Simulation summary

r2SCAN meta-GGA gives orthorhombic HfPt2Zn (space group Pmmn) an ε″ (interband, 3 eV) of 15 and an ε″ (interband, 5 eV) of 10.
r2SCAN meta-GGA predicts that orthorhombic V5Ru3 (space group Cmmm) has an ε″ (interband, 3 eV) of 32 and an ε″ (interband, 5 eV) of 13.
r2SCAN meta-GGA gives La2Cu3ZnGe4 (space group P-4m2) an ε″ (interband, 3 eV) of 15 and an ε″ (interband, 5 eV) of 8.2.
r2SCAN meta-GGA predicts that monoclinic Ir2ZnIn2 (space group C2/c) has an ε″ (interband, 0.5 eV) of 59, an ε″ (interband, 0.75 eV) of 44, an ε″ (interband, 1 eV) of 34, an ε″ (interband, 1.25 eV) of 28, an ε″ (interband, 1.5 eV) of 25 and an ε″ (interband, 2 eV) of 19.
r2SCAN meta-GGA gives Sc4NiRu2In (space group R-3m) an ε″ (interband, 3 eV) of 14 and an ε″ (interband, 5 eV) of 9.5.
r2SCAN meta-GGA gives orthorhombic YCu2In5 (space group Immm) an ε″ (interband, 3 eV) of 16 and an ε″ (interband, 5 eV) of 4.7.
r2SCAN meta-GGA predicts that monoclinic Ba2PtAgZn (space group P21/m) has an ε″ (interband, 3 eV) of 7.8 and an ε″ (interband, 5 eV) of 3.6.
r2SCAN meta-GGA predicts that orthorhombic SrY3S4 (space group Cmmm) has an ε″ (interband, 3 eV) of 0.64 and an ε″ (interband, 5 eV) of 3.6.
r²SCAN+rVV10 predicts that tetragonal Ca8As5P (space group I-4) has an ε″ (interband, 0.5 eV) of 47, an ε″ (interband, 0.75 eV) of 10, an ε″ (interband, 1 eV) of 5.8, an ε″ (interband, 1.25 eV) of 5.5, an ε″ (interband, 1.5 eV) of 1.7 and an ε″ (interband, 2 eV) of 0.29.
r2SCAN meta-GGA gives monoclinic Pd8PtZn2 (space group C2/m) an ε″ (interband, 0.5 eV) of 104, an ε″ (interband, 0.75 eV) of 77, an ε″ (interband, 1 eV) of 59, an ε″ (interband, 1.25 eV) of 45, an ε″ (interband, 1.5 eV) of 35 and an ε″ (interband, 2 eV) of 21.
r2SCAN meta-GGA gives cubic SrPdH3 (space group Pm-3m) an ε″ (interband, 0.5 eV) of 14, an ε″ (interband, 0.75 eV) of 14, an ε″ (interband, 1 eV) of 3.4, an ε″ (interband, 1.25 eV) of 1.3, an ε″ (interband, 1.5 eV) of 0.61 and an ε″ (interband, 2 eV) of 0.16.
r2SCAN meta-GGA gives orthorhombic NiIrSi (space group Pnma) an ε″ (interband, 3 eV) of 14 and an ε″ (interband, 5 eV) of 8.5.
r2SCAN meta-GGA predicts that tetragonal Sc4Cu3Ag (space group P4/mmm) has an ε″ (interband, 3 eV) of 8.2 and an ε″ (interband, 5 eV) of 7.7.
r2SCAN meta-GGA predicts that rhombohedral Y2Zn15Al2 (space group R-3m) has an ε″ (interband, 3 eV) of 22 and an ε″ (interband, 5 eV) of 5.0.
r2SCAN meta-GGA gives tetragonal ScGeSe (space group P4/nmm) an ε″ (interband, 3 eV) of 17 and an ε″ (interband, 5 eV) of 10.
r2SCAN meta-GGA gives monoclinic Sc4SiTe2Se (space group P2/m) an ε″ (interband, 0.5 eV) of 10, an ε″ (interband, 0.75 eV) of 4.7, an ε″ (interband, 1 eV) of 6.8, an ε″ (interband, 1.25 eV) of 9.6, an ε″ (interband, 1.5 eV) of 11 and an ε″ (interband, 2 eV) of 11.
r2SCAN meta-GGA predicts that FeNiRh4Ga2 (space group P4/mmm) has an ε″ (interband, 0.5 eV) of 10, an ε″ (interband, 0.75 eV) of 15, an ε″ (interband, 1 eV) of 21, an ε″ (interband, 1.25 eV) of 30, an ε″ (interband, 1.5 eV) of 33 and an ε″ (interband, 2 eV) of 30.
r2SCAN meta-GGA gives tetragonal PdAg (space group I41/amd) an ε″ (interband, 3 eV) of 9.9 and an ε″ (interband, 5 eV) of 4.6.
r2SCAN meta-GGA predicts that monoclinic Sr3CuAg (space group C2/m) has an ε″ (interband, 0.5 eV) of 79, an ε″ (interband, 0.75 eV) of 44, an ε″ (interband, 1 eV) of 25, an ε″ (interband, 1.25 eV) of 17, an ε″ (interband, 1.5 eV) of 12 and an ε″ (interband, 2 eV) of 7.3.
r2SCAN meta-GGA predicts that tetragonal SrRh2Ga2 (space group I4/mmm) has an ε″ (interband, 3 eV) of 9.6 and an ε″ (interband, 5 eV) of 4.2.
r2SCAN meta-GGA gives monoclinic YAuZn3 (space group P21/m) an ε″ (interband, 3 eV) of 11 and an ε″ (interband, 5 eV) of 6.1.
r2SCAN meta-GGA gives cubic YCuAgAl (space group F-43m) an ε″ (interband, 3 eV) of 11 and an ε″ (interband, 5 eV) of 7.4.
r2SCAN meta-GGA gives umangite (Cu3Se2) an ε″ (interband, 0.5 eV) of 21, an ε″ (interband, 0.75 eV) of 20, an ε″ (interband, 1 eV) of 17, an ε″ (interband, 1.25 eV) of 14, an ε″ (interband, 1.5 eV) of 6.3 and an ε″ (interband, 2 eV) of 3.1.
r2SCAN meta-GGA predicts that rhombohedral Sc2Pt3Al (space group R-3m) has an ε″ (interband, 3 eV) of 16 and an ε″ (interband, 5 eV) of 6.3.
r2SCAN meta-GGA predicts that Pd3Au2Zn (space group Cmmm) has an ε″ (interband, 3 eV) of 9.6 and an ε″ (interband, 5 eV) of 4.9.
r2SCAN meta-GGA gives cubic LaMgZnAl (space group F-43m) an ε″ (interband, 0.5 eV) of 103, an ε″ (interband, 0.75 eV) of 67, an ε″ (interband, 1 eV) of 35, an ε″ (interband, 1.25 eV) of 18, an ε″ (interband, 1.5 eV) of 15 and an ε″ (interband, 2 eV) of 25.
r2SCAN meta-GGA gives monoclinic Zr2CuAl2 (space group C2/m) an ε″ (interband, 3 eV) of 10 and an ε″ (interband, 5 eV) of 9.8.
r2SCAN meta-GGA predicts that tetragonal Sr2Rh4GaSb3 (space group P-4m2) has an ε″ (interband, 3 eV) of 6.4 and an ε″ (interband, 5 eV) of 5.5.
r2SCAN meta-GGA gives tetragonal YNbGa (space group P4/nmm) an ε″ (interband, 3 eV) of 14 and an ε″ (interband, 5 eV) of 6.3.
r2SCAN meta-GGA gives Ta3Mo2Ir (space group P4/mmm) an ε″ (interband, 0.5 eV) of 63, an ε″ (interband, 0.75 eV) of 61, an ε″ (interband, 1 eV) of 53, an ε″ (interband, 1.25 eV) of 45, an ε″ (interband, 1.5 eV) of 39 and an ε″ (interband, 2 eV) of 34.
r2SCAN meta-GGA gives orthorhombic HfSn2 (space group Cmcm) an ε″ (interband, 0.5 eV) of 62, an ε″ (interband, 0.75 eV) of 42, an ε″ (interband, 1 eV) of 34, an ε″ (interband, 1.25 eV) of 30, an ε″ (interband, 1.5 eV) of 30 and an ε″ (interband, 2 eV) of 26.
r2SCAN meta-GGA gives tetragonal Y2Ni3PtP4 (space group P-4m2) an ε″ (interband, 3 eV) of 12 and an ε″ (interband, 5 eV) of 8.6.